DFT results

Al (aluminium), -1% [110] uniaxial strain | DFT-PBEsol | ρ_calc 2.784 g/cm3 | average nearest-neighbour interatomic distance 2.810 Å | shortest center-to-vertex distance in the Al coordination polyhedron 2.810 Å | longest Al–neighbour distance in the first coordination sphere 2.850 Å | mean lateral strain ε_lat 0.240 %; vs measured: unstrained Al (Fm-3m): density = 2.7 g/cm³ (cast)
CsI (Fm-3m) | r²SCAN+rVV10 | ρ_calc 3.82 g/cm3 | atomization energy per atom 2.88 eV atom⁻¹; vs measured: CsI (Pm-3m): density = 4.51 g/cm³ (298 K, unactivated), cohesive energy = 126.5 kcal/mol, or 2.743 eV per atom
Co5InGa4 (P4/mmm, no. 123) | DFT (r2SCAN) | ρ_calc 9.28 g/cm3 | energy above the convex hull of competing phases 55 meV per atom | atomization energy per atom 3.84 eV atom⁻¹ | total density of states (TDOS) at E_F 0.38 per eV per atom
NaAuCl2 (I4/mcm, no. 140) | DFT (r2SCAN) | ρ_calc 4.86 g/cm3 | energy above the convex hull of competing phases 128 meV per atom | atomization energy per atom 2.85 eV atom⁻¹
Tl3Fe4F13 (I4/mmm, no. 139) | DFT (r2SCAN) | ρ_calc 6.67 g/cm3 | atomization energy per atom 4.12 eV atom⁻¹ | total density of states (TDOS) at E_F 1.00 per eV per atom
TbAsO4 (terbium orthoarsenate) (I4_1/amd, no. 141) | DFT (r2SCAN) | ρ_calc 6.23 g/cm3 | energy above the convex hull of competing phases -228 meV per atom
Ca3UN4 (Cmmm) | r²SCAN+rVV10 | ρ_calc 5.87 g/cm3 | energy above the convex hull of competing phases 24 meV per atom | atomization energy per atom 5.52 eV atom⁻¹
CeIrSi2 (Cmcm, no. 63) | DFT (r2SCAN) | ρ_calc 8.70 g/cm3 | energy above the convex hull of competing phases 6 meV per atom | atomization energy per atom 6.11 eV atom⁻¹ | total density of states (TDOS) at E_F 0.94 per eV per atom